compound & symmetry & method & result \\
\hline
monoclinic KCN & No. 9 & r2SCAN & mean atoms-in-molecules (AIM) charge on K 0.87 e; mean atoms-in-molecules (AIM) charge on C 0.69 e; mean atoms-in-molecules (AIM) charge on N -1.57 e \\
rhombohedral Li$_{6}$PoO$_{6}$ & No. 166 & r2SCAN & mean atoms-in-molecules (AIM) charge on Li 0.89 e; mean atoms-in-molecules (AIM) charge on Po 2.98 e; mean atoms-in-molecules (AIM) charge on O -1.39 e \\
NbVO4 & P21/c & r2SCAN+U & mean atoms-in-molecules (AIM) charge on Nb 2.89 e; mean atoms-in-molecules (AIM) charge on V 1.98 e; mean atoms-in-molecules (AIM) charge on O -1.22 e \\
orthorhombic InNaK$_{2}$As$_{2}$ & No. 72 & r2SCAN+rVV10 & mean atoms-in-molecules (AIM) charge on K 0.76 e; mean atoms-in-molecules (AIM) charge on Na 0.79 e; mean atoms-in-molecules (AIM) charge on In 0.63 e; mean atoms-in-molecules (AIM) charge on As -1.47 e \\
VOF2 & Cc & r2SCAN+U & mean atoms-in-molecules (AIM) charge on V 2.28 e; mean atoms-in-molecules (AIM) charge on O -0.86 e; mean atoms-in-molecules (AIM) charge on F -0.71 e \\
cubic Ir$_{7}$Ca$_{4}$As$_{6}$ & No. 229 & r2SCAN & mean atoms-in-molecules (AIM) charge on Ca 1.38 e; mean atoms-in-molecules (AIM) charge on Ir -0.58 e; mean atoms-in-molecules (AIM) charge on As -0.24 e \\
Hf2FeNi9 & P4/mmm & r2SCAN & mean atoms-in-molecules (AIM) charge on Hf 1.59 e; mean atoms-in-molecules (AIM) charge on Fe 0.55 e; mean atoms-in-molecules (AIM) charge on Ni -0.42 e \\
CaLaNi4Sn2 & P-6m2 & r2SCAN & mean atoms-in-molecules (AIM) charge on Ca 1.40 e; mean atoms-in-molecules (AIM) charge on La 1.47 e; mean atoms-in-molecules (AIM) charge on Ni -0.59 e; mean atoms-in-molecules (AIM) charge on Sn -0.26 e \\
LaRhIrP2 & P4/nmm & r2SCAN & mean atoms-in-molecules (AIM) charge on La 1.61 e; mean atoms-in-molecules (AIM) charge on Rh -0.29 e; mean atoms-in-molecules (AIM) charge on Ir -0.66 e; mean atoms-in-molecules (AIM) charge on P -0.33 e \\
SrSn & Cmcm & r2SCAN & mean atoms-in-molecules (AIM) charge on Sr 1.34 e; mean atoms-in-molecules (AIM) charge on Sn -1.34 e \\
trigonal Ga$_{2}$BaGe$_{2}$ & No. 164 & r2SCAN & mean atoms-in-molecules (AIM) charge on Ba 1.23 e; mean atoms-in-molecules (AIM) charge on Ga 0.28 e; mean atoms-in-molecules (AIM) charge on Ge -0.89 e \\
SrCu5Au7 & Imm2 & r2SCAN & mean atoms-in-molecules (AIM) charge on Sr 1.44 e; mean atoms-in-molecules (AIM) charge on Cu 0.23 e; mean atoms-in-molecules (AIM) charge on Au -0.37 e \\
V2O5 & P21/c & r2SCAN+rVV10 & mean atoms-in-molecules (AIM) charge on V 2.29 e; mean atoms-in-molecules (AIM) charge on O -0.92 e \\
hexagonal AuZr$_{4}$C$_{3}$ & No. 194 & r2SCAN & mean atoms-in-molecules (AIM) charge on Zr 1.88 e; mean atoms-in-molecules (AIM) charge on Au -1.30 e; mean atoms-in-molecules (AIM) charge on C -2.08 e \\
cubic Co$_{4}$TaHf & No. 216 & r2SCAN & mean atoms-in-molecules (AIM) charge on Hf 1.48 e; mean atoms-in-molecules (AIM) charge on Ta 0.86 e; mean atoms-in-molecules (AIM) charge on Co -0.58 e \\
monoclinic CuPt$_{3}$Ta & No. 15 & r2SCAN & mean atoms-in-molecules (AIM) charge on Ta 1.76 e; mean atoms-in-molecules (AIM) charge on Pt -0.66 e; mean atoms-in-molecules (AIM) charge on Cu 0.23 e \\
hexagonal PdY$_{2}$As$_{2}$ & No. 186 & r2SCAN & mean atoms-in-molecules (AIM) charge on Y 1.81 e; mean atoms-in-molecules (AIM) charge on Pd -0.78 e; mean atoms-in-molecules (AIM) charge on As -1.43 e \\
Rb2AgCoO4 & Amm2 & r2SCAN+U & mean atoms-in-molecules (AIM) charge on Rb 0.86 e; mean atoms-in-molecules (AIM) charge on Ag 1.08 e; mean atoms-in-molecules (AIM) charge on Co 1.41 e; mean atoms-in-molecules (AIM) charge on O -1.05 e \\
tetragonal Pd$_{6}$CrTa & No. 123 & r2SCAN & mean atoms-in-molecules (AIM) charge on Ta 1.65 e; mean atoms-in-molecules (AIM) charge on Cr 0.94 e; mean atoms-in-molecules (AIM) charge on Pd -0.43 e \\
tetragonal ZrNaCs$_{2}$OF$_{5}$ & No. 107 & r2SCAN & mean atoms-in-molecules (AIM) charge on Cs 0.90 e; mean atoms-in-molecules (AIM) charge on Na 0.91 e; mean atoms-in-molecules (AIM) charge on Zr 2.70 e; mean atoms-in-molecules (AIM) charge on O -1.28 e; mean atoms-in-molecules (AIM) charge on F -0.83 e \\
monoclinic GaAu$_{3}$Ag$_{2}$ & No. 15 & r2SCAN & mean atoms-in-molecules (AIM) charge on Ag 0.20 e; mean atoms-in-molecules (AIM) charge on Au -0.36 e; mean atoms-in-molecules (AIM) charge on Ga 0.68 e \\
orthorhombic LiZnPO$_{4}$·H$_{2}$O & No. 33 & r2SCAN & mean atoms-in-molecules (AIM) charge on Li 0.90 e; mean atoms-in-molecules (AIM) charge on Zn 1.39 e; mean atoms-in-molecules (AIM) charge on H 0.62 e; mean atoms-in-molecules (AIM) charge on P 3.88 e; mean atoms-in-molecules (AIM) charge on O -1.48 e \\
triclinic Nb$_{2}$Rb$_{4}$Si$_{8}$O$_{23}$ & No. 2 & r2SCAN & mean atoms-in-molecules (AIM) charge on Rb 0.90 e; mean atoms-in-molecules (AIM) charge on Nb 2.92 e; mean atoms-in-molecules (AIM) charge on Si 3.34 e; mean atoms-in-molecules (AIM) charge on O -1.57 e \\
Rb5GaCl6 & C2/m & r2SCAN+rVV10 & mean atoms-in-molecules (AIM) charge on Rb 0.85 e; mean atoms-in-molecules (AIM) charge on Ga 0.73 e; mean atoms-in-molecules (AIM) charge on Cl -0.83 e \\